* AlC2Zr3 MAX phase (10-10) surface: r²SCAN+rVV10 surface formation energy 2.1 J m⁻²